First-principles data

Crystal & Space group & Case & Functional & Electron effective mass [m_0] \\
\hline
Zn$_3$(BO$_3$)$_2$ & P$\bar{1}$, No. 2 & - & r2SCAN meta-GGA & 0.46 \\
NaLaZr$_2$O$_6$ & R3, No. 146 & - & r2SCAN meta-GGA & 2.06 \\
Mg14MnVO16 & P4/mmm & - & r2SCAN+U & 0.37 \\
TlFeCl$_3$ & C2/m, No. 12 & - & r2SCAN+U+rVV10 & 26.00 \\
Ca2GaMoO6 & P21/c & - & r2SCAN+U & 3.00 \\
Bi$_3$NbO$_7$ & C222$_1$, No. 20 & under biaxial strain of +2.4% in the (010) plane, other dimensions fixed & r2SCAN meta-GGA & 0.63 \\
Ba$_6$Bi$_2$Te$_3$O$_{18}$ & Immm, No. 71 & - & r2SCAN meta-GGA & 0.54 \\
C$_{16}$H$_6$S$_6$ & C2/c, No. 15 & under 6 GPa pressure & HSE06+D3(BJ) & 2.15 \\
TlInAl2Cl8 & R-3 & - & r2SCAN+rVV10 & 1.30 \\
K5OIBr2 & Immm & - & r2SCAN+rVV10 & 0.40 \\
C$_{14}$H$_{10}$CdN$_{12}$S$_2$ & C2/c, No. 15 & - & r2SCAN+rVV10 & 7.10 \\
CI2Se4 & Pna21 & - & vdW-DF3-opt1 & 0.45 \\
Cr$_2$O$_3$ & R$\bar{3}$, No. 148 & - & r2SCAN+U & 2.80 \\
Pa$_2$ICl$_8$ & C2/m, No. 12 & - & r2SCAN+rVV10 & 4.00 \\
Ba$_2$AuO$_2$Br & R$\bar{3}$m, No. 166 & - & BLYP & 0.75 \\
Zn$_2$SeS & P$\bar{4}$m2, No. 115 & (4,4) superlattice & r2SCAN meta-GGA & 0.16 \\